| compound | symmetry | case | method | result | observed |
|---|---|---|---|---|---|
| CdCa₃ON₂ | P4/mmm | - | DFT (r2SCAN) | energy above hull (E_hull) 15 meV atom⁻¹; atomisation energy per atom 4.22 eV atom⁻¹; theoretical density 4.08 g cm⁻³ | - |
| AsSbSeTe2 | R3m | - | rVV10 | lowest optical phonon frequency at Γ (imaginary shown as negative) -30.16 cm⁻¹ | - |
| HfSiO4 | I41/amd | Al on Si's site next to N on O's site | hybrid DFT (HSE06) | spin magnetic moment in the +3 charge state 1 μB; spin magnetic moment in the -1 charge state 1 μB; spin magnetic moment in the -2 charge state 0 μB | - |
| silver gallium telluride | P-4m2 | - | r²SCAN+rVV10 | enthalpy of formation -0.27 eV atom⁻¹ | AgGaTe2 (I-42d): formation enthalpy = -140.2 kJ/mol |
| dithorium oxide phosphate | Cmce | - | DFT (r2SCAN) | C11 220 GPa; C12 61.8 GPa; C13 64.9 GPa; C22 216 GPa; C23 142 GPa; C33 232 GPa | - |
| Ta₃GaN₄ | Pm-3m | - | DFT (r2SCAN) | theoretical density 13.04 g cm⁻³; energy above the lowest-energy combination of other phases 552 meV atom⁻¹; atomisation energy per atom 6.36 eV atom⁻¹; electronic density of states at the Fermi level N(EF) 0.50 per eV per atom | - |
| HfBaN₂ | P4/nmm | - | DFT (r2SCAN) | rigidity modulus 44.9 GPa; Young's modulus 119 GPa; Poisson ratio (ν) 0.32; theoretical density 7.97 g cm⁻³; K 109 GPa; universal elastic anisotropy (AU) 1.5 | - |
| PtPd₂Fe₃ | Cmmm | - | DFT (r2SCAN) | Js 1.50 T; P(EF) -60 % | - |